Simulation summary

At the HSE06 level, Hf migration by the interstitial mechanism in BN (zinc-blende, charge +4) (remark: r2SCAN's value in the smaller cell, where this and the later corrections are taken, differs from the larger cell's by 0.25 eV; this method missed its lab check) shows a ΔE$_m$ for three-dimensional migration of 4.29 eV.